SrIn2Sn3 (C2/c) was studied in DFT (r2SCAN), where its mean atoms-in-molecules (AIM) charge on Sr equals 1.32 e, its mean atoms-in-molecules (AIM) charge on In equals -0.12 e and its mean atoms-in-molecules (AIM) charge on Sn equals -0.36 e.
Within DFT (r2SCAN), SrBiO3 (P21/c) is found to have an energy separation between the two highest valence bands of 0.00 eV.
Within DFT (r2SCAN), MnFePt4Ga2 (P4/mmm) is found to have a heat of formation of -0.6 eV atom⁻¹.
Mo(110) on S-ended Ti2SC(0001) (211 MAX structure) was studied in r2SCAN+rVV10, where its interfacial cleavage energy equals 3.18 J/m2, its Wad (capped at 2γ_metal) equals 3.18 J/m2, its Young's contact angle equals 93 ° and its vertical distance across the interface equals 1.91 Å.
Within r2SCAN+rVV10, Fr₂KCu₂Cl₆ (C2/m) is found to have a Cu-projected spin moment magnitude from a calculation with spin-orbit coupling of 0.34 μB and a net spin moment with SOC of 1.00 μB per formula unit.
Within DFT (r2SCAN), Ta₄Fe₇Si₆ (Im3̄m) is found to have a mean atoms-in-molecules (AIM) charge on Ta of 1.33 e, a mean atoms-in-molecules (AIM) charge on Fe of -0.36 e and a mean atoms-in-molecules (AIM) charge on Si of -0.47 e.
Within DFT (r2SCAN), BaLaAu2 (P21/m) is found to have an unscreened Drude plasma energy of 2.89 eV, a lowest unscreened intraband plasma energy over electric-field directions of 2.64 eV, a lowest plasmon energy ħω_pl of 10.43 eV, a localised surface plasmon Q factor (−ε1/ε2) for 633 nm light of 0.51, a total solar absorptance of an opaque surface of 43 % and a visible light transmission (VLT) through a 10 nm film of 45 %.
Within DFT (r2SCAN), CaRh₆SiAs₃ (P6̄m2) is found to have a mean atoms-in-molecules (AIM) charge on Ca of 1.40 e, a mean atoms-in-molecules (AIM) charge on Rh of -0.31 e, a mean atoms-in-molecules (AIM) charge on Si of 0.87 e and a mean atoms-in-molecules (AIM) charge on As of -0.13 e.
RbBiF₄ (Pmmn) was studied in DFT (r2SCAN), where its energy separation between the two highest valence bands equals 0.00 eV.
Within r2SCAN+rVV10, RbErCdCl₆ (P312) is found to have a density of 3.19 g/cm^3 and an energy relative to competing phases of 57 meV/atom.
Within r2SCAN+rVV10, PdH₂S₄O₁₄ (P2₁/c) is found to have an avg. Bader vol. (Pd) of 14.7 Å³, an avg. Bader vol. (H) of 1.2 Å³, an avg. Bader vol. (S) of 3.8 Å³ and an avg. Bader vol. (O) of 15.6 Å³.
Sr₂NiZn₆Ga (R3̄m) was studied in DFT (r2SCAN), where its g(EF) equals 0.44 per eV per atom.
Ca2AgCuF8 (P-1) was studied in DFT (r2SCAN), where its nearest-neighbour Cu–F distance equals 1.89 Å, its nearest-neighbour Ag–F distance equals 2.08 Å and its nearest-neighbour Ca–F distance equals 2.30 Å.
Within r2SCAN+rVV10 with HSE06 band edges, Nb₂SiTe₄ (P2₁/c) is found to have a p-type pinning level above the valence band edge of -1.02 eV and a depth of the n-type pinning level below EC of -0.63 eV.
Within DFT (r2SCAN), SrMgF₄ (strontium magnesium fluoride) (Cmc2₁) (remark: has imaginary modes) is found to have a frequency of the most unstable phonon mode of -17 1/cm, a largest phonon frequency in the Brillouin zone of 575 1/cm and a highest longitudinal-optic mode frequency at the Brillouin zone centre of 575 1/cm.
bilayer PtI4 was studied in r2SCAN+rVV10, where its reversible work of separation per unit interface area equals 0.268 J/m2, its shear stiffness equals 15.0 GPa/nm and its interlayer distance between facing atomic planes equals 1.235 Å.